Crystal	Space group	System	Theory	Remark	Result	measured
V2MoAl	P4/mmm	-	r2SCAN	-	minimum V–Mo interatomic distance 2.63 Å; minimum V–Al interatomic distance 2.70 Å	-
MnCrGeO6	P4_2nm	-	r2SCAN+U	-	volume per atom 9.3 Å³/atom	-
K3CmO3	Imma	-	r2SCAN	-	number of 2p electrons per oxygen atom in filled states 5.1; DOS-weighted average of E − E_VBM over occupied O 2p states -2.06 eV	-
Ca2Ag2USe6	C2/m	-	r2SCAN+rVV10	-	distance to the convex hull 101 meV/atom; cohesive energy per atom 4.22 eV/atom; mass density 5.71 g cm⁻³; formation energy E_f calculated with spin–orbit coupling (SOC) -1.240 eV/atom	-
Tb on GaAs(001)	-	-	r2SCAN	-	γ_int -3.97 J m⁻²	-
Cu5Mn2O10	P-1	-	r2SCAN	-	Néel temperature 209 K; T_ord (mean field) 346 K; Curie–Weiss θ -263 K	-
BiGeSbO6	P312	-	r2SCAN	-	Fröhlich α (electrons) 1.90; polaronic binding energy of a conduction electron 110 meV; e⁻ polaron eff. mass 0.63 m₀; Frohlich coupling strength for holes 2.29; hole polaron binding energy 134 meV; hole-polaron mass m_pol 1.0 m₀	-
AlB2-type zirconium diboride	-	-	r2SCAN	-	resistivity at 300 K with current parallel to a 4.8 uOhm cm; electrical resistivity along the c axis at 300 K 5.9 uOhm cm	resistivity 9.2 μΩ cm (298 K), resistivity 9.2 μΩ cm (AlB2 type, 293 K)
AgInSbSe4	Imma	-	r2SCAN+rVV10	-	unscreened plasma energy of the conduction electrons 2.05 eV; minimum unscreened plasma energy over polarizations 1.91 eV; energy of the lowest-lying plasmon 15.71 eV; solar energy absorption of an opaque layer 69 %; T_vis of a 10 nm film 50 %; hyperbolic window width 0.00 eV	-
Sr2Pt3AuGa4	P-4m2	-	r2SCAN	-	ρλ along the worst axis 31.6 ×10⁻¹⁶ Ω m²	-
Pb2(SeO4)F2	C2/c	p-type transport	HSE06 + spin-orbit coupling	-	S (600 K, doping 1e+18 cm⁻³) 653 μV/K; S (600 K, doping 1e+19 cm⁻³) 454 μV/K; S (600 K, doping 1e+20 cm⁻³) 256 μV/K; S (600 K, doping 1e+21 cm⁻³) 74 μV/K	-
TiNi3-type ThPd3	-	-	r2SCAN	-	electronic density of states at the Fermi level N(E_F) 0.22 per eV per atom	-
Er(OH)Se	P213	-	r2SCAN+rVV10	4f moments left out	net magnetic moment μ 0.00 μ_B/atom	-
C6H6CdN8O4	C2/c	-	r2SCAN+rVV10	-	single-crystal elastic constant C11 69.8 GPa; single-crystal elastic constant C12 17.0 GPa; single-crystal elastic constant C13 20.9 GPa; single-crystal elastic constant C22 20.2 GPa; single-crystal elastic constant C23 22.8 GPa; single-crystal elastic constant C33 41.4 GPa	-
BaFe2Nb2O9	Fmm2	-	r2SCAN+U	-	electron effective mass along [100] 1.7 m₀; electron mass parallel to the c-axis 39 m₀	-
wurtzite gallium(III) nitride	P6_3mc	F–Si defect pair (F_i–Si_Ga)	HSE06	Si_Ga–F_i(+2) can rearrange into a lower defect; F_i can rearrange into a lower defect	binding energy (> 0 is attractive) for Fermi energy at the valence band edge -0.43 eV	-
CuC3N3H4Br	P-1	-	r2SCAN+rVV10	-	Cu-site V_zz 6.70 ×10²¹ V/m²; η_Q(Cu) 0.88; Cu NQCC (absolute value) 35.7 MHz; highest Cu NQR frequency 20.0 MHz; Br-site V_zz -11.6 ×10²¹ V/m²; η_Q(Br) 0.48	-
ScW2	Fd-3m	-	r2SCAN	-	unscreened plasma energy of the conduction electrons 5.25 eV; energy of the lowest-lying plasmon 19.11 eV; solar energy absorption of an opaque layer 37 %; T_vis of a 10 nm film 13 %; avg. Im ε_inter for λ from 800 to 2500 nm 42	-
SrGeF6	Fm-3m	electrons	r2SCAN + spin-orbit coupling	-	S (600 K, doping 1e+18 cm⁻³) -526 μV/K; S (600 K, doping 1e+19 cm⁻³) -330 μV/K; S (600 K, doping 1e+20 cm⁻³) -149 μV/K	-
DyPdSb	P6_3mc	-	r2SCAN + spin-orbit coupling	The undoped crystal's own electrons and holes change the coefficient by 10 μV/K or more up to 10²⁰ per cm³ at 300 K, up to 10²⁰ at 600 K and up to 10²⁰ at 900 K, and the second set's often at heavier doping and lower temperature too. Those values, of which some even have their sign reversed, hang on the overlap, and on giving electrons and holes the same relaxation time. In the DFT code and without spin-orbit coupling, HSE06 gives these bands no gap	thermoelectric power of the undoped crystal parallel to the a axis at 300 K -2 μV/K; thermoelectric power of the undoped crystal parallel to the a axis at 600 K 8 μV/K; thermoelectric power of the undoped crystal parallel to the a axis at 900 K 16 μV/K; thermoelectric power of the undoped crystal parallel to the c axis at 300 K -66 μV/K; thermoelectric power of the undoped crystal parallel to the c axis at 600 K -81 μV/K; thermoelectric power of the undoped crystal parallel to the c axis at 900 K -83 μV/K	-
MgPd2ZnAl2	P-3m1	-	r2SCAN	-	partial DOS of Pd 4d states at E_F per eV and Pd atom 0.12; partial DOS of Zn 3d states at E_F per eV and Zn atom 0.007; partial DOS of Al 3p states at E_F per eV and Al atom 0.30	-
NiCu4Au5	P4/mmm	-	r2SCAN	-	average partial charge on nickel by Bader partitioning 0.33 e; average partial charge on copper by Bader partitioning 0.37 e; average partial charge on gold by Bader partitioning -0.36 e	-
Mg2Al2Se3S2	P-3m1	temperature: 300 K	r2SCAN+rVV10	-	frequency at 50% cumulative lattice thermal conductivity 73 cm-1; frequency at 90% cumulative lattice thermal conductivity 126 cm-1	-
AlAu	P-6m2	3/3 superlattice	WC	-	average DOS within approximately ±0.4 eV of the Fermi level 0.340 states/eV per atom	-